Computed values

Q: What does r2SCAN+U give for NaLaCo2O5 in P21/m?
A: The conventional cell volume (36 atoms) is 404.3 Å³.

Task: estimate the SG4 result for Al7Ca2Cd in P4mm.
Answer: conventional cell volume (Z = 1) 209.5 Å³

Task: estimate the r2SCAN meta-GGA result for Bi2Cd2Sr in P-3m1.
Answer: conventional cell volume (5 atoms) 163.7 Å³

Q: What does r2SCAN meta-GGA give for Au6GaZn in Cmmm?
A: The cell volume V (16 atoms) is 269.2 Å³.

Task: estimate the r2SCAN+rVV10 result for C15H14N2O in P-1.
Answer: unit cell volume 568.3 Å³ and number of formula units Z 2

Task: estimate the MACE-MPA-0 (machine-learned potential) result for BaCl2O4Sb2Sr in Amm2.
Answer: unit cell volume (20 atoms) 416.2 Å³ and volume per atom 20.81 Å³

Task: estimate the r2SCAN+SOC result for IrSi2Y2 in P4/mbm.
Answer: volume of the conventional unit cell (Z = 2) 188.9 Å³ and volume per atom 18.89 Å³

Task: estimate the optB88-vdW result for Ti3S2Se4 in P3m1.
Answer: unit cell volume (Z = 1) 195.0 Å³